Computed values

1. NV⁻ center in 3C-SiC with 2.7% ¹³C and 7% ²⁹Si under (+2, +2, +2)% strain: r2SCAN hyperfine tensors in a cluster-correlation expansion Ramsey dephasing time 0.293 µs, spin–spin relaxation time T_2 (Hahn echo) 1.02 ms